Compound; Symmetry; Theory; Remark; Result
CsCd5Cl11; C2/m; r²SCAN+rVV10; -; "volume of the conventional unit cell 933.3 Å³; number of atoms in the cell 34"
LaSiP₃; Pna2₁, no. 33; r2SCAN; -; "unit-cell volume 885.6 Å³; number of formula units Z 8"
AgI; R3m; r²SCAN+D4; -; "cell volume V (hexagonal axes) 578.9 Å³; number of atoms in the cell 18"
Pb2Zn2STe3; Pm; PBEsol; -; unit cell volume (8 atoms) 232.5 Å³
NaIrSi; P4/nmm, no. 129; r²SCAN+rVV10; -; conventional cell volume (Z = 2) 112.4 Å³
Ge₅Sn₃; P3m1, no. 156; PBE+D3; -; "conventional cell volume 226.0 Å³; number of formula units Z 1"
La₄Ag₂PbGa; R-3m, no. 166; r2SCAN; -; unit cell volume (hexagonal axes, Z = 3) 691.1 Å³
Sr2Al6O11; Pnnm; r2SCAN; -; "volume of the unit cell 899.8 Å³; number of formula units Z 4"
C₄H₁₂I₄N₂; P-1, no. 2; r²SCAN+rVV10; -; "conventional cell volume 310.9 Å³; number of formula units Z 1"
PtO2N2Cl6; P21/c; r²SCAN+rVV10; -; "volume of the conventional unit cell (Z = 2) 436.5 Å³; volume per atom 19.84 Å³"
TiO2; Pnma; Buckingham (force field); doubtful: it relaxed to a cell whose proportions differ from the given one's by over 8%; "unit cell volume 206.6 Å³; number of formula units Z 4"
alpha-nitrogen(IV) oxide; -; PBEsol+D3(BJ); -; unit cell volume (36 atoms) 483.0 Å³